Simulation summary

According to DFT-r2SCAN, the (010) surface of Pt3V2S8 (Pbam) (ending in S over Pt and S) has a vertical relaxation of surface sulfur (negative towards the centre of the slab) of 0.03 Å. At the DFT-PBEsol level, Pb3SnSSe3 (I4mm, no. 107) shows an E_form of -0.51 eV per atom. At the PBE0 level, an aluminum–oxygen divacancy in rhombohedral perovskite lanthanum aluminate (remark: a level of v_Al–v_O may be missing) shows a pairing energy (energy released on pairing) for (V_Al–V_O)^{-1} from V_Al^{-3} + V_O^{+2} of 1.90 eV, a pairing energy (energy released on pairing) for (V_Al–V_O)^{-2} from V_Al^{-3} + V_O^{+1} of 1.13 eV and a pairing energy (energy released on pairing) for (V_Al–V_O)^{-3} from V_Al^{-3} + V_O^{0} of 0.34 eV. According to HSE06+BSE, MgSnN2O8 (C2/m) has a binding energy of the first direct exciton of 0.742 eV and an index of refraction at 589 nm (excitons included) of 1.918. At the DFT-r2SCAN level, TaSrO3 (P4/mbm, no. 127) (remark: has imaginary modes; may be too low, without LO-TO splitting) shows a phonon cutoff frequency of 767 cm⁻¹. At the r2SCAN with HSE06 band edges level, Si vacancy in Ag2CdSiS4 (Pmn21) (remark: further charges may be stable) shows a no. of unpaired e⁻ (charge +2) of 0.00, a no. of unpaired e⁻ (charge +1) of 1, a no. of unpaired e⁻ (charge -1) of 1, a no. of unpaired e⁻ (charge -2) of 0.00, a no. of unpaired e⁻ (charge -3) of 1 and a no. of unpaired e⁻ (charge -4) of 0.00. According to DFT-r2SCAN, Hg5Cs2 (C2/m, no. 12) has a D(E_F) with spin-orbit interaction of 0.43 per eV per atom. According to SevenNet-0 (machine-learned potential), Hf2Y2N3 (C2/m, no. 12) has a cell volume per atom of 15.3 Å³/atom. At the r2SCAN+U+rVV10 level, VGaCs2Cl6 (Fm-3m, no. 225) shows a splitting between the top valence band and the next same-spin band of 0.35 eV. According to DFT-HSE06, TcRaF6 (R-3m, no. 166) has a calculated bandgap energy of 4.30 eV. At the r2SCAN+U+rVV10 level, Mn3SeI7 (P3m1, no. 156) shows an E_form of -0.54 eV per atom. According to DFT-r2SCAN, Sr4ScTi3O12 (Im-3m) has a R(450 nm) of 17 %, a R(550 nm) of 14 %, a R(633 nm) of 13 % and a R(650 nm) of 12 %.